Simulation summary

[MACE-MPA-0+D3(BJ) (machine-learned potential)] ordered AlP0.4As0.6 (R3m): conventional cell volume (hexagonal axes, 30 atoms) = 649.8 Å³
[SevenNet-l3i5 (machine-learned potential)] ScY2AlO6 (R3): conventional cell volume (hexagonal axes) = 373.8 Å³, number of atoms in the cell = 30, volume per atom = 12.46 Å³
[r2SCAN] Y2MgIn9 (P4/mmm): unit cell volume (12 atoms) = 293.4 Å³
[LDA] MgPd2Ga (Fm-3m): cell volume (Z = 4) = 228.5 Å³, volume per atom = 14.28 Å³
[PBEsol] In2AlSb3 (I-4m2): volume of the conventional unit cell = 393.1 Å³, number of atoms in the cell = 12
[r2SCAN] potassium tetrabromomercurate(II) (K2HgBr4) (C2/m): cell volume (14 atoms) = 478.3 Å³, volume per atom = 34.17 Å³
[r2SCAN+rVV10] ZrNiZn3 (P21/m): unit-cell volume = 146.6 Å³, number of atoms in the cell = 10, volume per atom = 14.66 Å³
[rev-vdW-DF2] arsenic(III) selenide (As2Se3) (C2): unit cell volume (Z = 4) = 516.0 Å³, volume per atom = 25.80 Å³
[optB88-vdW] Pd3TeS4Se (R3): cell volume V (hexagonal axes, Z = 3) = 535.4 Å³
[r2SCAN] silicon dicarbide (SiC2) (R-3m): volume of the unit cell (hexagonal axes) = 319.9 Å³, number of atoms in the cell = 18
[r2SCAN+rVV10] RbCdAs (P63/mmc): unit cell volume = 188.7 Å³, number of formula units Z = 2
[PET-OMat (a learned potential that was trained on PBE), at its own relaxed structure and not DFT's] Zr2Co (I4/mcm): conventional cell volume = 222.0 Å³, number of atoms in the cell = 12
[r2SCAN] SrPdCu2Ga (Imm2): volume of the conventional unit cell = 187.0 Å³, number of formula units Z = 2, volume per atom = 18.70 Å³
[r2SCAN] Ir2B3 (P63/mmc): unit cell volume = 101.5 Å³, number of formula units Z = 2
[SG4] Ti3Co2Ag3 (P-62m): cell volume V (8 atoms) = 117.3 Å³
[optB88-vdW] TaSnSe4 (P-3m1): volume of the unit cell (Z = 1) = 150.8 Å³